Simulation summary

Compound; Symmetry; Case; Functional; Average electron effective mass [m_e]
Cl6HfLiNa; P-31c; -; r²SCAN+rVV10; 5.90
FeO6Ra2Sb; Fm-3m; -; r²SCAN+U; 1.00
HfO6Pb2Zr; P4/mmm; in the unit cell of Pb2HfTiO6; rSCAN; 0.27
LiNbO6U; P21/c; -; DFT (r2SCAN); 1.80
FSSm; P4/nmm; -; DFT (r2SCAN); 0.40
CsTlBr3; R-3; -; r²SCAN+rVV10; 0.30
Br2ORb4; I4/mmm; -; r²SCAN+rVV10; 0.41